When Au3 O4 [P21/c] is calculated with r2SCAN meta-GGA, the average on-site harmonic force constant for gold is 343 N/m and the average on-site harmonic force constant for oxygen is 188 N/m.
When As1 Ge3 Te6 [P21/m] is calculated with r2SCAN+rVV10, the DOS at EF with SOC is 0.30 per eV per atom.